tetragonal NbO₂(100) with a stannite-type Cu₂CdSnTe₄(101) overlayer by r2SCAN+rVV10 with HSE06 band edges => valence offset (film less substrate) 0.622 eV, conduction offset (film less substrate) -0.383 eV
tetragonal AuGa₂La₃ in P4/mmm, No. 123 by r2SCAN => bulk modulus 59 GPa
rhombohedral BiLiO₃ in R3c, No. 161, cell parameters taken from LiNbO₃ by evGW@r2SCAN => theoretical band gap 2.52 eV; vs measured: unstrained BiLiO3 (Pccn): optical gap 1.63 eV (diffuse reflectance)
B20 RuGe in P213, electrons by HSE06 + spin-orbit coupling => Seebeck coefficient at 300 K (doping 1e+18 per cm³) -768 μV/K, Seebeck coefficient at 300 K (doping 1e+19 per cm³) -570 μV/K, Seebeck coefficient at 300 K (doping 1e+20 per cm³) -372 μV/K, Seebeck coefficient at 300 K (doping 1e+21 per cm³) -176 μV/K
rhombohedral I₆Na₂Pt in R-3, No. 148 by HLE16 => hole mass (harmonic mean over directions) 0.944 m_e
trigonal AgAuF₆Ni in P-31c, No. 163, at 300 kelvin by r2SCAN+U => lattice thermal conductivity 1.6 W/(m K), isotopically pure lattice thermal conductivity 1.6 W/(m K), lattice thermal conductivity in 100 nm grains 1.4 W/(m K), lattice thermal diffusivity 0.63 mm²/s, isochoric heat capacity 2.59 MJ/(m³ K), heat capacity weighted anharmonic linewidth percent of frequency 4.0
orthorhombic Mn₅Pb in Cmmm, No. 65 by PBEsol => lowest optical phonon at the zone centre (negative if imaginary) 114.2 cm⁻¹
tetragonal Ag₄Zr₃ in I4/mmm, No. 139 by r2SCAN => bulk modulus 118 GPa
ZnSe–ZnS heterointerface, coherently strained to (110)-oriented ZnS₀.₅Se₀.₅ by HSE06 + spin-orbit coupling => electron barrier from the first layer into the second -0.0290 eV, hole barrier from the first layer into the second 0.749 eV, theoretical first layer's gap 2.33 eV, theoretical second layer's gap 3.05 eV
Ti2CuBi3 in P-4m2 by r2SCAN => electrons per atom (filled shells, Bi 6p) 3.6, band centre from the Fermi level (filled shells, Bi 6p) -2.85 eV
monoclinic FePS in P2/m, No. 10 by r2SCAN => magnetic moment 0.00 μB per atom
La4AuSe2S in P2/m by r2SCAN+rVV10 => reflectance (450 nm) 17 %, reflectance (550 nm) 23 %, reflectance (633 nm) 47 %, reflectance (650 nm) 50 %
monoclinic F₈SiSr₂ in C2/m, No. 12, uniaxial strain ε = +2% along [001] by PBEsol => lowest optical phonon at the zone centre (negative if imaginary) 76.93 cm⁻¹
cubic AsBaIr in P2₁3, No. 198 by r2SCAN+rVV10 => shear modulus 28.2 GPa, Young's modulus 76.7 GPa, Poisson ratio 0.36, density 9.07 g/cm³, hydrostatic bulk modulus 91.2 GPa, universal anisotropy index 0.35
trigonal As₂CuYZn in P3m1, No. 156, (11-20) surface, top layer As2CuYZn, then As2CuYZn by r2SCAN => outer atoms move out from slab middle (Zn) -0.35 Å, outer atoms move out from slab middle (As) 0.15 Å, outer atoms move out from slab middle (Cu) -0.37 Å, outer atoms move out from slab middle (Y) -0.21 Å
tetragonal Al₆BaCu in P4/mmm, No. 123 by SOGGA => lowest optical phonon at the zone centre (negative if imaginary) 90.17 cm⁻¹
triclinic Mo₃NaO₁₆P₃ in P-1, No. 2 by r2SCAN+U => electron effective mass 8.40 electron masses
orthorhombic FeGaMnO₄ in Imma, No. 74 by r2SCAN+U => electron mass (along b) 1.2 m_e, electron mass (along c) 6.0 m_e, electron mass (along a) 6.8 m_e
Na2RhNpSe4 in P2/m by r2SCAN => formation energy -1.23 eV per atom
orthorhombic CaCuF₆Rb in Imma, No. 74 by r2SCAN => energy above hull 19 meV/atom, cohesive energy 4.20 eV/atom, density 3.68 g/cm³
tetragonal AlCrNiO₄ in P4₁, No. 76 by r2SCAN+U => magnetisation 0.17 T
tetragonal As₂Ca₂KRb in P4mm, No. 99 by PBEsol+D3(BJ) => hole mass (harmonic mean over directions) 0.847 m_e
triclinic Cr₂Li₃Mn₂O₈ in P-1, No. 2 by r2SCAN+U => theoretical band gap 1.02 eV
orthorhombic Ca₂S₄Zr in Pbam, No. 55, (010) surface, top layer S, then Zr, from the bulk band edges by HSE06 => surface electron affinity 4.40 eV
monoclinic HI₂Tl in P2₁/c, No. 14 by r2SCAN+rVV10 => formation energy -0.33 eV per atom
cubic In₂MnO₄ in Fd-3m, No. 227, temperature: 300, grain: 50 by Boltzmann equation in PET-OMat, on a structure that the potential relaxed and DFT didn't => share of the lattice thermal conductivity that is tunnelling between modes at 300 K by the Boltzmann equation in a learned potential 2.86 %, share of the heat-carrying phonons' scattering that is by four-phonon collisions at 300 K by the Boltzmann equation in a learned potential 4.3 %, free path beyond which half of the heat is carried at 300 K by the Boltzmann equation in a learned potential 157.7 nm, lattice thermal conductivity along a at 300 K by the Boltzmann equation in a learned potential 16.22 W/(m K), lattice thermal conductivity along b at 300 K by the Boltzmann equation in a learned potential 16.22 W/(m K), lattice thermal conductivity along c at 300 K by the Boltzmann equation in a learned potential 16.22 W/(m K)
largely disordered Al₃Ni/ZrO₂, interfacial oxygen 7 nm⁻² by r2SCAN (remark: a learned potential made the glass) => work function of the parted electrode 4.536 eV
orthorhombic NbSi in Cmcm, No. 63 by r2SCAN => shear modulus 106 GPa, Young's modulus 271 GPa
orthorhombic Al₉Ca₂Ni₃ in Cmcm, No. 63 by r2SCAN => mean Bader basin volume (Ca) 12.7 Å³, mean Bader basin volume (Ni) 26.6 Å³, mean Bader basin volume (Al) 12.9 Å³
LaCr4Se8 in R-3m, at 600 K by r2SCAN => median speed (heat carriers along the best direction) 1.5 km/s, median lifetime (heat carriers along the best direction) 7.2 ps
C14H14N4O6 in P-1 by r2SCAN+rVV10 shifted to the HSE06 gap => refractive index at 589 nm (at 23° from a) 1.53, refractive index at 589 nm (at 36° from b) 1.95, refractive index at 589 nm (at 25° from c) 1.98
GdSi₂/Si(100) interface, with Pt segregation by r2SCAN => interface energy 0.23 J/m²